Computed values

At the SCAN level, Hg2Pt2O7 in Fd-3m, cubic (remark: the magnetic order is undecided) shows a net magnetic moment μ of 0.0 Bohr magnetons per atom.

According to DFT (r2SCAN), FeAgZn2 in R-3m, rhombohedral has a net magnetic moment μ of 0.0 Bohr magnetons per atom.

According to DFT (r2SCAN), Ti3CrIr2 in Cmmm, orthorhombic has a net magnetic moment μ of 0.0 Bohr magnetons per atom.

At the r2SCAN+rVV10 level, calcite (CaCO3) shows a net magnetic moment μ of 0.0 Bohr magnetons per atom.

According to DFT (r2SCAN), NaPdZr2F11 in C2/m has a net magnetic moment μ of 0.0 Bohr magnetons per atom.

At the DFT (r2SCAN) level, Ag2In8As7Te3 in P1 shows a net magnetic moment μ of 0.0 Bohr magnetons per atom.

At the DFT (r2SCAN) level, Ba4IrSn in C2/c, monoclinic shows a net magnetic moment μ of 0.1 Bohr magnetons per atom.

In experiments on unstrained CrPt3 (Cu3Au type, Pm-3m), the saturation moment per atom is 0.545 μB (0 K, ordered state). According to MS2, L12-ordered CrPt3 (ε_biax = +2.25% in the (110) plane, all other strains zero) has a net magnetic moment μ of 0.7 Bohr magnetons per atom.

At the DFT (r2SCAN) level, EuCrTeO6 in P-31c, trigonal shows a net magnetic moment μ of 1.0 Bohr magnetons per atom.

At the HSEsol level, B1 FeO shows a net magnetic moment μ of 2.0 Bohr magnetons per atom.

At the DFT (r2SCAN) level, CoRu34O2 in P-3m1, trigonal shows a net magnetic moment μ of 0.0 Bohr magnetons per atom.

At the DFT (r2SCAN) level, Y2Cr3Si4 in P2_1/c, monoclinic shows a net magnetic moment μ of 0.0 Bohr magnetons per atom.

At the DFT (r2SCAN) level, LaPtSn in P-62m, hexagonal shows a net magnetic moment μ of 0.0 Bohr magnetons per atom.

According to r2SCAN+U, Na3MoF6 in P2_1/c, monoclinic has a net magnetic moment μ of 0.3 Bohr magnetons per atom.

According to DFT (r2SCAN), the (010) surface of MnFe5Co2 in Cmm2 (3.9 Å film) has a net magnetic moment μ of 2.8 Bohr magnetons per atom.

According to DFT (r2SCAN), Sr2AlOsO6 in Fm-3m has a net magnetic moment μ of 0.0 Bohr magnetons per atom.